Calculated properties

AlRhCl6 (space group C2) was studied in r²SCAN+rVV10, where its ⟨q_Bader⟩(Al) equals 2.46 e, its ⟨q_Bader⟩(Rh) equals 1.01 e and its ⟨q_Bader⟩(Cl) equals -0.58 e.
Sr2CuO2IBr (space group I4mm) was studied in r²SCAN+U+rVV10, where its ⟨q_Bader⟩(Sr) equals 1.56 e, its ⟨q_Bader⟩(Cu) equals 1.05 e, its ⟨q_Bader⟩(O) equals -1.32 e, its ⟨q_Bader⟩(I) equals -0.74 e and its ⟨q_Bader⟩(Br) equals -0.78 e.